1. CaMo$_{2}$O$_{4}$ (calcium molybdenum oxide) in I4$_{1}$/amd: HSE total moment μ$_{tot}$ 0.00 μB per formula unit
2. CoAg7 in I4/mmm: GGA-PBEsol total moment μ$_{tot}$ 0.00 μB per formula unit
3. MnFePd6 in P4/mmm: r²SCAN total moment μ$_{tot}$ 9.46 μB per formula unit
4. Gd$_{3}$Ag$_{4}$Si$_{6}$ (gadolinium silver silicide) in I4/mmm: PBE+U (remark: another spin order may be lower) total moment μ$_{tot}$ 21.48 μB per formula unit
5. Ag$_{8}$Bi$_{7}$VF$_{32}$ (silver bismuth vanadium fluoride) in I4/mmm: r2SCAN0 (remark: the magnetic order is undecided) total moment μ$_{tot}$ 2.00 μB per formula unit
6. Gd2Pd2In in P4/mbm: GGA-PBEsol (remark: other calculations of this phase find no net moment) total moment μ$_{tot}$ 14.21 μB per formula unit
7. WTa$_{2}$SeS$_{5}$ in Cm: r2SCAN+D4 total moment μ$_{tot}$ 0.00 μB per formula unit
8. NaAuHfO$_{3}$ (sodium gold hafnium oxide) in P2$_{1}$/m: r²SCAN total moment μ$_{tot}$ 0.00 μB per formula unit
9. ScMn2Ga4 in I4/mmm: HSE (remark: other calculations of this phase find no net moment) total moment μ$_{tot}$ 7.16 μB per formula unit
10. intermetallic CoPd$_{3}$ in I4/mmm: AM05 total moment μ$_{tot}$ 2.93 μB per formula unit
11. intermetallic LaNi$_{3}$In$_{6}$ in Pmmn: GGA-PBE total moment μ$_{tot}$ 0.00 μB per formula unit
12. HgIn$_{4}$Te$_{3}$ (mercury indium telluride) in I$\bar{4}$2m: r2SCAN+rVV10 total moment μ$_{tot}$ 0.00 μB per formula unit